Computed values

| Formula | Symmetry | Theory | Result |
|---|---|---|---|
| Li2B6O9F2 | Cc | DFT (r2SCAN) | electron Frohlich coupling 2.59; electron polaron binding 228 meV; electron polaron mass 1.1 m_e; hole Frohlich coupling 9.78; mean longitudinal polar phonon 84 meV |
| wurtz-stannite Ag2CdGeS4 | - | DFT (r2SCAN) | electron Frohlich coupling 0.460; electron polaron binding 14 meV; electron polaron mass 0.18 m_e; hole Frohlich coupling 1.03; hole polaron binding 31 meV; mean longitudinal polar phonon 30 meV |
| CaCl2-type calcium bromide | - | r2SCAN+rVV10 and r2SCAN | electron Frohlich coupling 3.87; electron polaron binding 102 meV; electron polaron mass 2.0 m_e; hole Frohlich coupling 4.62; hole polaron binding 126 meV; mean longitudinal polar phonon 25 meV |
| barium orthoborate | R-3c | DFT (r2SCAN) | electron Frohlich coupling 2.91; electron polaron binding 138 meV; electron polaron mass 0.91 m_e; mean longitudinal polar phonon 45 meV |